Simulation summary

- MgZnV2O6 [Amm2]: CHGNet 0.3.0 (machine-learned potential) unit-cell volume 291.8 Å³, number of formula units Z 2, volume per atom 14.59 Å³
- SnCd₃S₄ [Cmmm]: SevenNet-l3i5 (machine-learned potential) unit-cell volume 348.6 Å³, number of atoms in the cell 16
- LiAg₂Ga [Fm3̄m]: r²SCAN unit-cell volume 250.2 Å³, number of formula units Z 4
- orthorhombic CaCl2 [Pnnm]: HSE unit-cell volume 172.6 Å³, number of formula units Z 2, volume per atom 28.77 Å³
- ordered Co₃PtSi₀.₅Ge₁.₅ [P3m1]: PET-OMat-S (machine-learned potential) unit-cell volume (12 atoms) 152.8 Å³
- Ni₃In₂S₂ [R3̄m]: GGA-PBEsol unit-cell volume (hexagonal axes, 21 atoms) 328.2 Å³, volume per atom 15.63 Å³
- BiTa₃Sb₁₂O₃₂ [P1]: r²SCAN unit-cell volume 646.1 Å³, number of formula units Z 1
- Ba₂V₂O₇ [C2/m]: vdW-DF2 unit-cell volume (Z = 2) 429.6 Å³